formula	space group	method	result	expt.
Rh9H	I4/mmm	r²SCAN	density 12.22 g/cm³; energy above competing phases 31 meV/atom; cohesive energy 5.08 eV/atom; states at Fermi level 1.19 per eV per atom	-
K2OsCl4F2	I4/mmm	r2SCAN+rVV10	density 3.68 g/cm³; energy above competing phases 1 meV/atom; cohesive energy 3.77 eV/atom	-
Zn₄SI₆	F4̄3m	r2SCAN+rVV10	density 4.50 g/cm³; energy above competing phases 60 meV/atom; cohesive energy 2.35 eV/atom	-
Y3BC3	Cmcm	r²SCAN	density 4.91 g/cm³; energy above competing phases -29 meV/atom; cohesive energy 6.50 eV/atom; states at Fermi level 0.092 per eV per atom	-
CdMo₆S₈	P1̄	r²SCAN	density 5.24 g/cm³; energy above competing phases 32 meV/atom; cohesive energy 4.66 eV/atom; states at Fermi level 0.15 per eV per atom	-
Cs₄Ni₃IrO₈	C2/m	r²SCAN	density 5.22 g/cm³; energy above competing phases 36 meV/atom; cohesive energy 4.18 eV/atom	-
β-zirconium monosilicide	-	r²SCAN	density 5.62 g/cm³; energy above competing phases -103 meV/atom; cohesive energy 6.16 eV/atom; states at Fermi level 0.24 per eV per atom	ZrSi (phase not stated): density = 5.56 g/cm³ (X-ray)
Na₂WTcO₆	P2₁/c	r2SCAN+U	density 6.24 g/cm³; energy above competing phases 31 meV/atom; states at Fermi level 0.10 per eV per atom	-
Li₆HgBi	P6̄m2	r2SCAN+rVV10	density 4.62 g/cm³; energy above competing phases 71 meV/atom; cohesive energy 2.00 eV/atom; states at Fermi level 0.22 per eV per atom	-
BaCrS₂	P4/nmm	r²SCAN	density 4.32 g/cm³; energy above competing phases 15 meV/atom; cohesive energy 4.50 eV/atom; states at Fermi level 0.10 per eV per atom	-
zinc-blende boron monophosphide	-	GGA-PBEsol	density 3.003 g/cm³; mean distance to the nearest neighbour 1.958 Å; lattice constant a 4.521 Å; mean distance from the B site to its 4 nearest neighbours 1.958 Å	density = 2.97 g/cm³ (cubic, theoretical density), a = 4.538 Å (sphalerite, 298 K, low-temperature form)
ThPaPt₂	P2₁/c	r²SCAN	density 15.08 g/cm³; energy above competing phases 40 meV/atom; cohesive energy 7.02 eV/atom; states at Fermi level 1.11 per eV per atom	-